Calculated properties

compound & space group & theory & calculated band gap [eV] \\
\hline
Cd₄MgBeS₂Se₄ & Cm, monoclinic & HSE & 1.97 \\